Simulation summary

Task: estimate the r2SCAN result for Pt₂NiCo₄Ru (space group R-3m, #166).
Answer: density of states within about 0.2 eV of the Fermi energy 0.918 states/eV per atom and maximum local spin moment 2.170 μB

Task: estimate the r2SCAN result for Ga₄PN₂Sb (space group R3m, #160) (remark: doubtful: the cells may differ in a second way, such as a distortion that only some of them made, so their differences needn't come from the stated change).
Answer: density of states within about 0.2 eV of the Fermi energy 0.183 states/eV per atom

Q: What does PBEsol give for a film with its surfaces parallel to the (110) planes of In₂Ir (about 9 Å thick, with Zn for the outermost In) (remark: doubtful)?
A: The density of states within about 0.2 eV of the Fermi energy is 0.507 states/eV per atom.

Q: What does HSE06 give for the (100) surface of AuAl (space group I4/mcm) (13.1 Å film)?
A: The density of states within about 0.2 eV of the Fermi energy is 0.213 states/eV per atom.

Q: What does r2SCAN give for Zn₂PdNiAs₂ (space group P-4m2, #115) (+0.75% uniaxial strain along [100])?
A: The density of states within about 0.2 eV of the Fermi energy is 0.320 states/eV per atom.

Task: estimate the PBEsol result for GdPt3Ge (space group P4mm) (on the lattice of ScPt3Ge).
Answer: density of states within about 0.2 eV of the Fermi energy 0.442 states/eV per atom, spin polarization near EF -9.18 %, arithmetic mean of the Voigt and Reuss shear moduli 67.20 GPa, Young's modulus (Voigt–Reuss–Hill average) 175.6 GPa, C11 248.4 GPa and C12 149.1 GPa

Q: What does HSE06 give for Mo4AlGeC2 (space group P-6m2) (+1.2% biaxial strain in the (10-10) plane)?
A: The density of states within about 0.2 eV of the Fermi energy is 0.446 states/eV per atom, the strain energy is 4.924 meV/atom and the average in-plane normal stress (+ tensile, − compressive) is 4.897 GPa.

Task: estimate the LAK result for SnVS3Se (space group P3m1) (on the lattice of SnTaS3Se).
Answer: density of states within about 0.2 eV of the Fermi energy 0.481 states/eV per atom, spin polarization near EF 82.22 % and maximum local spin moment 1.343 μB

Task: estimate the OFR2 result for Mo₂Co₄NbTa (space group P-4m2, #115) (on the lattice of TaNbW4Mo2).
Answer: density of states within about 0.2 eV of the Fermi energy 1.130 states/eV per atom, spin polarization near EF -10.86 % and maximum local spin moment 1.996 μB

Q: What does HLE17 give for Ti3Ru (space group Immm) (+2% biaxial strain in the (001) plane, other dimensions held)?
A: The density of states within about 0.2 eV of the Fermi energy is 1.311 states/eV per atom and the average Fermi velocity is 2.382 10⁵ m/s.

Task: estimate the LDA result for PtW₃ (space group Pm-3n, #223).
Answer: density of states within about 0.2 eV of the Fermi energy 0.917 states/eV per atom

Q: What does PBEsol give for NbO (niobium(II) oxide) (space group P4/nmm, #129)?
A: The density of states within about 0.2 eV of the Fermi energy is 0.705 states/eV per atom and the average Fermi velocity is 3.511 10⁵ m/s.